Calculated properties

r2SCAN+rVV10 predicts that CoTaTe$_{5}$ (Cmcm, orthorhombic) has an average volume of cobalt atoms by Bader partitioning of 12.0 Å³, an average volume of tantalum atoms by Bader partitioning of 14.8 Å³ and an average volume of tellurium atoms by Bader partitioning of 31.0 Å³. r2SCAN meta-GGA predicts that YbSi$_{2}$O$_{2}$N$_{2}$ (P1, triclinic) has an average volume of ytterbium atoms by Bader partitioning of 16.0 Å³, an average volume of silicon atoms by Bader partitioning of 3.0 Å³, an average volume of oxygen atoms by Bader partitioning of 15.7 Å³ and an average volume of nitrogen atoms by Bader partitioning of 15.7 Å³. r2SCAN+rVV10 predicts that IrVTe$_{4}$ (Cm, monoclinic) has an average volume of iridium atoms by Bader partitioning of 19.7 Å³, an average volume of vanadium atoms by Bader partitioning of 11.0 Å³ and an average volume of tellurium atoms by Bader partitioning of 30.2 Å³. r2SCAN+rVV10 predicts that Ca6CeTe8 (Fm-3m) has an average volume of calcium atoms by Bader partitioning of 14.8 Å³, an average volume of cerium atoms by Bader partitioning of 21.1 Å³ and an average volume of tellurium atoms by Bader partitioning of 49.5 Å³. r2SCAN+U predicts that CsNiAcF$_{6}$ (Imma, orthorhombic) has an average volume of cesium atoms by Bader partitioning of 35.8 Å³, an average volume of nickel atoms by Bader partitioning of 9.2 Å³, an average volume of actinium atoms by Bader partitioning of 21.9 Å³ and an average volume of fluorine atoms by Bader partitioning of 15.7 Å³. r2SCAN meta-GGA predicts that Mg$_{4}$AuZn$_{3}$ (R$\bar{3}$m, rhombohedral) has an average volume of magnesium atoms by Bader partitioning of 6.1 Å³, an average volume of gold atoms by Bader partitioning of 34.9 Å³ and an average volume of zinc atoms by Bader partitioning of 26.4 Å³. r2SCAN meta-GGA predicts that BaPd$_{4}$As$_{6}$ (C2/c, monoclinic) has an average volume of barium atoms by Bader partitioning of 24.4 Å³, an average volume of palladium atoms by Bader partitioning of 19.3 Å³ and an average volume of arsenic atoms by Bader partitioning of 20.0 Å³. r2SCAN meta-GGA predicts that Y$_{3}$Mg$_{3}$Ag$_{2}$Au (P$\bar{6}$2m, hexagonal) has an average volume of yttrium atoms by Bader partitioning of 18.3 Å³, an average volume of magnesium atoms by Bader partitioning of 8.8 Å³, an average volume of silver atoms by Bader partitioning of 40.8 Å³ and an average volume of gold atoms by Bader partitioning of 46.4 Å³.